First-principles data

C6H12Ga4O18P6 (P-1), (10-1) surface, ending in half a plane of O over half a plane of H, half a plane of H, half a plane of O and CO by r2SCAN+rVV10 → outward relaxation of surface O atoms relative to the slab center 0.01 Å
NaCuTiO3 (Pnma) by r2SCAN shifted to the HSE06 gap → direct absorption onset at α = 1 μm⁻¹ 3.26 eV, theoretical absorption threshold measured from the band-gap energy 0.32 eV, direct absorption onset at α = 10 μm⁻¹ 3.59 eV, α_dir(589 nm) 0.00 per μm, ideal solar cell efficiency for a 0.5 μm thick absorber with direct absorption only 2.3 %
Pd2Ti3 (P4/mmm) by DFT (r2SCAN) → d(log moment)/d(log volume) 1.57, bulk modulus 151 GPa
ZnPd3La2Si4 (P-4m2) by DFT (r2SCAN) → mean Bader charge on lanthanum atoms 1.57 e, mean Bader charge on palladium atoms -1.09 e, mean Bader charge on zinc atoms 0.07 e, mean Bader charge on silicon atoms 0.01 e
3R-calcium disilicide (R-3m) by DFT (r2SCAN) → phonon energy ħω below which 50% of the resistivity ρ(77 K) arises 22 meV
Ti15CoS32 (R3m) by DFT (r2SCAN) → E_f -1.39 eV atom⁻¹
Zr2Ge (I4/mcm) by r2SCAN with the coupling to phonons → Sommerfeld coefficient γ (r2SCAN, SOC-corrected where applicable) 4.29 mJ/(mol K²)
Co12LaB6 (R-3m) by r2SCAN+SOC → orbital magnetic moment of lanthanum with spins along c -0.003 μ_B
MnCa2SbO6 (P-1), at 300 K by r2SCAN+U → cubic anharmonicity of the forces at classical thermal amplitudes as a percentage of the harmonic term 15, 100 × τ_4ph⁻¹/τ_total⁻¹ for heat-carrying modes 11, coherences' conductivity κ_C as a percentage of total lattice thermal conductivity 11
V2WC2 (R-3m) by DFT (PBEsol) → volume per atom 10.5 Å3/atom
ordered GaSe0.75S0.25 (P63mc), mobile holes (h⁺) by r2SCAN+SOC → Seebeck coefficient (1e+18 cm⁻³ doping, 300 K) 483 μV/K
PdAg2BaF6 (C2/m), strontium substitutional on silver (SrAg), in the growth that favours it most by r2SCAN with HSE06 band edges (remark: further charges may be stable) → ΔH_f (E_F = E_VBM + E_g/2) 1.60 eV
Ge(SeO3)2 (P21/c), interstitial O by r2SCAN with HSE06 band edges (remark: further charges may be stable) → number of unpaired electrons per defect of charge +1 1, number of unpaired electrons per defect of charge 0 0.00, number of unpaired electrons per defect of charge -2 0.00
C14 Be2V(11-21) surface by DFT (r2SCAN) → E_surf 3.10 J/m2
WSb2O6 (P21), at 300 K by DFT (r2SCAN) → cubic anharmonicity of the forces at classical thermal amplitudes as a percentage of the harmonic term 14, 100 × τ_4ph⁻¹/τ_total⁻¹ for heat-carrying modes 9, coherences' conductivity κ_C as a percentage of total lattice thermal conductivity 16
Ni2Sc3 (R-3) by r2SCAN+rVV10 → E_f -0.34 eV atom⁻¹